Computed values

GAM run on tetragonal Sc4Ru3Pd (space group No. 139) finished: density of electronic states g(E) within roughly 0.4 eV on either side of the Fermi level = 0.686 states/eV per atom